crystal  space group  theory  dimensionless Fröhlich parameter α (electrons)  Fröhlich polaron binding energy for electrons [meV]  Fröhlich polaron mass for electrons [m₀]  Fröhlich coupling constant for holes  large-polaron binding energy E$_{p}$ (holes) [meV]
ErInO$_{3}$  R3c  r2SCAN meta-GGA  1.41  100.6  0.467  3.64  268.4